Simulation summary

La5CuBi3 (space group P63/mcm, No. 193) was studied in DFT (r2SCAN) (remark: with spin-orbit coupling), where its ΔE vs. competing phases equals 43 meV/atom.
Within r²SCAN+D4, SiS (space group Pnma, No. 62) is found to have a ΔE vs. competing phases of 438 meV/atom.
Within DFT (r2SCAN), NiAs-type NiBi (remark: with spin-orbit coupling) is found to have a ΔE vs. competing phases of 85 meV/atom.
Within rev-vdW-DF2, Na2N (space group P4/nmm, No. 129) is found to have a ΔE vs. competing phases of 37 meV/atom and a density of states at the Fermi level of 0.42 per eV per atom.
NdRu2O5 (space group Pnma, No. 62) was studied in DFT (r2SCAN), where its ΔE vs. competing phases equals 44 meV/atom and its density of states at the Fermi level equals 0.46 per eV per atom.